Simulation summary

Within r2SCAN+rVV10, the 121Sb Mössbauer parameters of IrLa$_{6}$Sb$_{2}$ (P-62m, #189) is found to have an isomer shift against InSb (Sb) of 1.28 mm/s.
The 121Sb Mössbauer parameters of La$_{4}$SbTeSe$_{2}$ (Imma, #74) was studied in r2SCAN+rVV10, where its isomer shift against InSb (Sb) equals 1.23 mm/s and its quadrupole coupling (Sb) equals 0.46 mm/s.
Within r2SCAN, the 121Sb Mössbauer spectrum of Ag3ScSb3Se8 (R-3m) is found to have an isomer shift against InSb (Sb) of -6.45 mm/s, a quadrupole coupling (Sb) of -1.22 mm/s, a field gradient Vzz (Sb) of 2.79 ×10²¹ V/m² and a field gradient's asymmetry (Sb) of 0.24.
Within r2SCAN, the 121Sb Mössbauer spectrum of Sc6Pd5Sb (Cmmm) is found to have an isomer shift against InSb (Sb) of 0.99 mm/s, a quadrupole coupling (Sb) of -0.95 mm/s, a field gradient Vzz (Sb) of 2.17 ×10²¹ V/m² and a field gradient's asymmetry (Sb) of 0.95.
Within r2SCAN, the 121Sb Mössbauer parameters of KGe$_{3}$SbO$_{9}$ (P-6c2, #188) is found to have an isomer shift against InSb (Sb) of 9.26 mm/s, a quadrupole coupling (Sb) of 1.22 mm/s, a field gradient Vzz (Sb) of -2.77 ×10²¹ V/m² and a field gradient's asymmetry (Sb) of 0.00.
The 121Sb Mössbauer parameters of GaIr$_{2}$Ta$_{2}$Sb (I-42d, #122) was studied in r2SCAN, where its isomer shift against InSb (Sb) equals 3.16 mm/s, its quadrupole coupling (Sb) equals -0.55 mm/s, its field gradient Vzz (Sb) equals 1.25 ×10²¹ V/m² and its field gradient's asymmetry (Sb) equals 0.00.
The 121Sb Mössbauer spectrum of Zr3Ti3NiSb2 (P-62m) was studied in r2SCAN, where its isomer shift against InSb (Sb) equals 2.25 mm/s, its quadrupole coupling (Sb) equals 0.49 mm/s, its field gradient Vzz (Sb) equals -1.11 ×10²¹ V/m² and its field gradient's asymmetry (Sb) equals 0.29.
The 121Sb Mössbauer spectrum of Sr2Cu2SbAs (P-6m2) was studied in r2SCAN, where its isomer shift against InSb (Sb) equals 2.09 mm/s, its quadrupole coupling (Sb) equals 0.14 mm/s, its field gradient Vzz (Sb) equals -0.33 ×10²¹ V/m² and its field gradient's asymmetry (Sb) equals 0.00.
Within r2SCAN, the 121Sb Mössbauer parameters of SnAlSbO$_{6}$ (P-31c, #163) is found to have an isomer shift against InSb (Sb) of 8.40 mm/s, a quadrupole coupling (Sb) of -1.86 mm/s, a field gradient Vzz (Sb) of 4.24 ×10²¹ V/m² and a field gradient's asymmetry (Sb) of 0.00.
Within r2SCAN, the 121Sb Mössbauer parameters of AuY$_{4}$CSb (Cmcm, #63) is found to have an isomer shift against InSb (Sb) of 1.66 mm/s, a quadrupole coupling (Sb) of 4.19 mm/s, a field gradient Vzz (Sb) of -9.55 ×10²¹ V/m² and a field gradient's asymmetry (Sb) of 0.00.
Within r2SCAN+rVV10, the 121Sb Mössbauer parameters of InBaSb (Pnma, #62) is found to have an isomer shift against InSb (Sb) of 0.57 mm/s, a quadrupole coupling (Sb) of -12.34 mm/s, a field gradient Vzz (Sb) of 28.1 ×10²¹ V/m² and a field gradient's asymmetry (Sb) of 0.42.
The 121Sb Mössbauer parameters of Sn$_{2}$GaSb (I-42d, #122) was studied in r2SCAN+rVV10, where its isomer shift against InSb (Sb) equals -0.08 mm/s, its quadrupole coupling (Sb) equals 0.04 mm/s, its field gradient Vzz (Sb) equals -0.094 ×10²¹ V/m² and its field gradient's asymmetry (Sb) equals 0.00.
The 121Sb Mössbauer parameters of Y$_{5}$SbTe$_{4}$ (I4/mmm, #139) was studied in r2SCAN+rVV10, where its isomer shift against InSb (Sb) equals 1.69 mm/s, its quadrupole coupling (Sb) equals 1.63 mm/s, its field gradient Vzz (Sb) equals -3.72 ×10²¹ V/m² and its field gradient's asymmetry (Sb) equals 0.00.